Calculated properties

| crystal | symmetry | case | theory | conduction-band effective mass [m0] |
|---|---|---|---|---|
| CrTe2I | C2/m | - | HISS | 0.38 |
| AgCa₂LiCl₆ | R3 | (0001) biaxial strain, ε = +1% | HSE | 0.48 |
| Bi₂Sr₃O₄Te₂ | R3̄m | - | DFT-LDA | 0.47 |
| Cu₂SO₃ | P2₁/c | (010) biaxial strain, ε = -0.8% | r²SCAN | 1.89 |
| In3Al4P2As5 | Cm | - | N12 | 0.10 |
| Mo₂GaCsO₈ | P3̄m1 | - | r²SCAN | 4.30 |
| CdSrS₂O₈ | R3̄ | - | r²SCAN | 0.59 |
| silver tantalate (AgTaO₃) | R3̄ | - | r²SCAN | 0.88 |
| C₁₄H₁₈BrNO₃S | P1̄ | - | r2SCAN+rVV10 | 10.00 |
| PdRb₄P₂Se₈ | P1̄ | - | r2SCAN+rVV10 | 1.60 |
| Au2CdSnS4 | I-42m | - | HSE | 0.06 |
| SnTe₃O₈ | Ia3̄ | - | r2SCAN, without spin-orbit coupling, over all directions | 0.91 |
| ZnPb₂Mg₂Se₅ | Imm2 | - | r2SCAN-L | 0.61 |
| Pu₃ZnTl₂O₁₂ | C2/m | - | r²SCAN | 8.60 |
| HoSeF | Pnma | - | r²SCAN | 1.50 |